| formula | symmetry | theory | unit cell volume (14 atoms) [Å³] |
|---|---|---|---|
| Sc3S4 | I4/mmm | HSE06 | 273.3 |